{"compound": "IrCa2Li", "space_group": "Fm-3m, No. 225", "method": "r²SCAN", "calculated density [g cm⁻³]": 5.32, "ΔE vs. competing phases [meV per atom]": 67, "cohesion energy [eV per atom]": 3.44, "total DOS at the Fermi energy [per eV per atom]": 0.22}
{"compound": "CuKO", "space_group": "Cmcm, No. 63", "method": "r²SCAN", "calculated density [g cm⁻³]": 3.09, "ΔE vs. competing phases [meV per atom]": 19, "cohesion energy [eV per atom]": 3.60, "measured": "CuKO (KAgO type, I-4m2): density = 3.27 g/cm³ (directly measured density)"}
{"compound": "Pt4Pd3Ir3H2", "space_group": "Pmm2, No. 25", "method": "PBEsol", "calculated density [g cm⁻³]": 18.26, "total DOS at the Fermi energy [per eV per atom]": 1.05}
{"compound": "Os2ReB", "space_group": "P3m1, No. 156", "system": "without spin polarization", "method": "r²SCAN", "calculated density [g cm⁻³]": 19.44, "cohesion energy [eV per atom]": 7.64, "total DOS at the Fermi energy [per eV per atom]": 0.39}
{"compound": "B1 HoTe", "method": "r²SCAN", "calculated density [g cm⁻³]": 8.51, "total DOS at the Fermi energy [per eV per atom]": 0.54}
{"compound": "Sn4AuCs5", "space_group": "I-4, No. 82", "system": "without spin polarization", "method": "r²SCAN", "calculated density [g cm⁻³]": 4.49, "cohesion energy [eV per atom]": 2.36}
{"compound": "Cs2MnFeCl6", "space_group": "C2/m", "method": "r2SCAN+rVV10", "calculated density [g cm⁻³]": 3.75, "cohesion energy [eV per atom]": 3.65}
{"compound": "CuSrIO6", "space_group": "R3, No. 146", "method": "r²SCAN", "calculated density [g cm⁻³]": 4.69, "ΔE vs. competing phases [meV per atom]": 78, "cohesion energy [eV per atom]": 3.77}
{"compound": "TaP2", "space_group": "Cmc2_1, No. 36", "method": "r²SCAN", "calculated density [g cm⁻³]": 8.38, "ΔE vs. competing phases [meV per atom]": 96, "cohesion energy [eV per atom]": 5.57, "total DOS at the Fermi energy [per eV per atom]": 0.53, "measured": "TaP2 (NbAs2 type, C2/m): density = 8.41 g/cm³"}
{"compound": "Pb2SnCl6", "space_group": "P-62m", "method": "r2SCAN+rVV10", "calculated density [g cm⁻³]": 5.59, "cohesion energy [eV per atom]": 3.30}
{"compound": "Na2Fe2F13", "space_group": "P-1", "method": "r²SCAN", "calculated density [g cm⁻³]": 3.01, "ΔE vs. competing phases [meV per atom]": -57, "cohesion energy [eV per atom]": 3.49}
{"compound": "B2 MgLa", "space_group": "Pm-3m", "system": "+1% uniaxial strain along [001]", "method": "PBEsol", "calculated density [g cm⁻³]": 4.529, "average distance from each atom to its closest neighbor [Å]": 3.388, "shortest center-to-vertex distance in the La coordination polyhedron [Å]": 3.388, "first-shell La bond distance (max.) [Å]": 3.388, "average strain perpendicular to the loading direction [%]": -0.392}
{"compound": "Au2Sc", "space_group": "I4/mmm, No. 139", "method": "r²SCAN", "calculated density [g cm⁻³]": 13.27, "cohesion energy [eV per atom]": 4.50, "total DOS at the Fermi energy [per eV per atom]": 0.34}
{"compound": "Re3Sr2O12Cl", "space_group": "P-1, No. 2", "method": "r²SCAN", "calculated density [g cm⁻³]": 4.58, "ΔE vs. competing phases [meV per atom]": 23, "cohesion energy [eV per atom]": 5.65}
{"compound": "OsYBa2O6", "space_group": "Fm-3m, No. 225", "method": "PBE", "calculated density [g cm⁻³]": 7.23, "ΔE vs. competing phases [meV per atom]": -49, "cohesion energy [eV per atom]": 6.00}
{"compound": "BaCeN2", "space_group": "P63/mmc", "method": "r²SCAN", "calculated density [g cm⁻³]": 6.88, "ΔE vs. competing phases [meV per atom]": -102, "cohesion energy [eV per atom]": 5.17}
{"compound": "Mn3Cu2O8", "space_group": "C2/m, No. 12", "method": "r2SCAN+U", "calculated density [g cm⁻³]": 5.33, "ΔE vs. competing phases [meV per atom]": 10, "measured": "density = 5.23 g/cm³ (monoclinic, single crystal, directly measured density, not X-ray)"}
{"compound": "Y2MgTlPb2", "space_group": "Immm", "method": "r²SCAN", "calculated density [g cm⁻³]": 8.33, "ΔE vs. competing phases [meV per atom]": 22, "total DOS at the Fermi energy [per eV per atom]": 0.38}
{"compound": "RbSbOF4", "space_group": "P-1, No. 2", "method": "r²SCAN", "calculated density [g cm⁻³]": 3.94, "cohesion energy [eV per atom]": 3.97}
{"compound": "W2RbCsO6F2", "space_group": "P1, No. 1", "method": "r²SCAN", "calculated density [g cm⁻³]": 6.20, "cohesion energy [eV per atom]": 5.61}
{"compound": "BeCoNaH6", "space_group": "P3m1, No. 156", "method": "r²SCAN", "calculated density [g cm⁻³]": 1.81, "ΔE vs. competing phases [meV per atom]": -42, "cohesion energy [eV per atom]": 2.83}
{"compound": "PuPdAs", "space_group": "P63/mmc", "method": "r²SCAN", "calculated density [g cm⁻³]": 11.23, "ΔE vs. competing phases [meV per atom]": -90, "cohesion energy [eV per atom]": 4.52, "total DOS at the Fermi energy [per eV per atom]": 0.20}
{"compound": "InLaOI2", "space_group": "P4/nmm, No. 129", "method": "rev-vdW-DF2", "calculated density [g cm⁻³]": 5.64, "ΔE vs. competing phases [meV per atom]": 47}
{"compound": "HgLu2F8", "space_group": "Cm, No. 8", "method": "r²SCAN", "calculated density [g cm⁻³]": 8.53, "cohesion energy [eV per atom]": 5.06}
{"compound": "NaAsSeS", "space_group": "Cc", "method": "r²SCAN", "calculated density [g cm⁻³]": 3.53, "ΔE vs. competing phases [meV per atom]": 27, "cohesion energy [eV per atom]": 3.03}
{"compound": "Th2Sb2AsS", "space_group": "P4/nmm, No. 129", "method": "r2SCAN+rVV10", "calculated density [g cm⁻³]": 8.77, "ΔE vs. competing phases [meV per atom]": -6, "cohesion energy [eV per atom]": 5.48, "total DOS at the Fermi energy [per eV per atom]": 0.26}
{"compound": "CaAg2Ge2", "space_group": "I4/mmm", "method": "r²SCAN", "calculated density [g cm⁻³]": 6.54, "ΔE vs. competing phases [meV per atom]": 15, "cohesion energy [eV per atom]": 3.44, "total DOS at the Fermi energy [per eV per atom]": 0.27}
{"compound": "Cs2Te5", "space_group": "Cmcm", "method": "r2SCAN+rVV10", "calculated density [g cm⁻³]": 5.14, "ΔE vs. competing phases [meV per atom]": -16, "cohesion energy [eV per atom]": 2.70}
{"compound": "AlZnIr2", "space_group": "P4/mmm, No. 123", "method": "r²SCAN", "calculated density [g cm⁻³]": 14.73, "ΔE vs. competing phases [meV per atom]": -2, "cohesion energy [eV per atom]": 5.49, "total DOS at the Fermi energy [per eV per atom]": 0.21}
{"compound": "MnCu2Si", "space_group": "I4/mmm, No. 139", "method": "r²SCAN", "calculated density [g cm⁻³]": 7.14, "ΔE vs. competing phases [meV per atom]": 111, "cohesion energy [eV per atom]": 4.00, "total DOS at the Fermi energy [per eV per atom]": 0.33}
{"compound": "Ca3Li4F10", "space_group": "Immm, No. 71", "method": "r²SCAN", "calculated density [g cm⁻³]": 2.94, "cohesion energy [eV per atom]": 4.96}
{"compound": "GaYCCl2", "space_group": "R3m, No. 160", "method": "rev-vdW-DF2", "calculated density [g cm⁻³]": 4.07}